DFT results

Calculations on Hf2Zr3Zn3 [Immm] with r2SCAN yield a R(450 nm) of 53 %, a R(550 nm) of 54 %, a R(633 nm) of 55 % and a R(650 nm) of 55 %.
With r2SCAN+U, we obtain for trigonal Mn1 O9 Sr3 Ti2 [P-3m1] an absolute value of eQV_zz/h at the titanium nucleus of 0.478 MHz and a Ti NQR frequency ν_NQR (highest line) of 0.102 MHz.
Calculations on Ba4Bi2O [I4mm] with r2SCAN shifted to the HSE06 gap + SOC yield a calculated energy difference ΔE (absorption onset minus band gap) of 0.15 eV, an E_onset (direct absorption, α = 10/μm) of 1.69 eV, a direct contribution to the absorption coefficient at 589 nm of 24 per μm and an ideal solar cell efficiency for a 0.5 μm thick absorber with direct absorption only of 15.7 %.
Calculations on orthorhombic Nb3 O8 V1 [Cmmm] with r2SCAN+U yield a calculated direct band gap of 0.28 eV.